Simulation summary

[DFT-HSE06] orthorhombic zirconium(IV) nitride, Zr-site vanadium, on the 4c site with fractional coordinates (0.07, 0.25, 0.12): transition level above valence band (+1/0) = 1.03 eV, transition level below conduction band (+1/0) = 0.96 eV, transition level above valence band (0/-1) = 1.45 eV, transition level below conduction band (0/-1) = 0.53 eV
[DFT-r2SCAN] magnesium orthovanadate in Cmce: elastic constant (C11) = 205 GPa, elastic constant (C12) = 66.2 GPa, elastic constant (C13) = 71.3 GPa, elastic constant (C22) = 234 GPa, elastic constant (C23) = 80.7 GPa, elastic constant (C33) = 212 GPa
[r2SCAN+rVV10] TlSbO3 in P6_322, Mössbauer hyperfine parameters of 121Sb: mean isomer shift against InSb = 7.75 mm/s
[DFT-PBEsol] B82-Zr2Al in P63/mmc: formation energy = -0.4 eV/atom
[DFT-r2SCAN] cassiterite (tin dioxide), O-site N (remark: N_O(+4) may not be converged; the host may rearrange around N_O(+4)): metastable transition level above valence band (+4/+3) = -0.06 eV
[DFT-HSE06] MgSi0.875Ge0.125N2 in Pna21, random alloy: computed band gap = 5.3 eV
[DFT-r2SCAN] SrTiSi2O7 in Cmcm: static dielectric constant = 10
[DFT-r2SCAN] AuPd4Ba7 in Cm: states at the Fermi level per eV per atom of its element (Ba 5d) = 0.61, states at the Fermi level per eV per atom of its element (Pd 4d) = 0.046, states at the Fermi level per eV per atom of its element (Au 5d) = 0.014
[DFT-HSE06] cubic indium oxide, Hf–Mg complex (Hf_In–Mg_In): binding energy (positive if they attract) (Hf_In(+1) + Mg_In(0) → Hf_In–Mg_In(+1)) = 0.12 eV, binding energy (positive if they attract) (Hf_In(+1) + Mg_In(-1) → Hf_In–Mg_In(0)) = 0.48 eV
[DFT-r2SCAN] weberite-type calcium pyroantimonate: shear modulus = 96 GPa, Young's modulus = 240 GPa
[DFT-r2SCAN] La5Si3O in I4/mcm: field gradient Vzz (O) = -0.41 ×10²¹ V/m², field gradient's asymmetry (O) = 0.00, quadrupole coupling size (O) = 0.253 MHz, highest NQR line (O) = 0.076 MHz
[DFT-r2SCAN] ZnAu2O4 in I41/amd: hole mass (in the ab plane) = 1.9 m_e, hole mass (along c) = 2.2 m_e
[r2SCAN+U] Pu2CaBa3O9 in P321: energy above hull = 0.0 meV/atom, density = 7.31 g/cm³
[DFT-r2SCAN] TiBi2 in Fddd: volume = 24 Å³/atom
[r2SCAN+SOC] GaInMgSe4 in I-4: valence split off energy = 0.36 eV, valence spin splitting = 0.00 meV, valence spin splitting coefficient α = 0.06 eV Å, conduction spin splitting = 0.00 meV, conduction spin splitting coefficient α = 0.05 eV Å
[DFT-PBEsol] AlIn4PAs4 in Imm2, +1% axial strain in the [100] direction: lowest optical phonon at the zone centre (negative if imaginary) = 44.26 cm⁻¹